DFT results

AsS2 (space group P21) / HSE06, with r2SCAN's spin-orbit correction / calculated bandgap of the PV cell absorber: 2.05 eV
Cs₂In₂As₂O (space group C2/m, monoclinic) / HSE06, with r2SCAN's spin-orbit correction / calculated bandgap of the PV cell absorber: 1.68 eV